First-principles data

HSE06 + SOC predicts that holes in sillimanite (Al2SiO5) [Pnma] has a S at carrier concentration 1e+18 cm⁻³ and T = 300 K of 722 uV/K, a S at carrier concentration 1e+19 cm⁻³ and T = 300 K of 524 uV/K, a S at carrier concentration 1e+20 cm⁻³ and T = 300 K of 327 uV/K and a S at carrier concentration 1e+21 cm⁻³ and T = 300 K of 142 uV/K.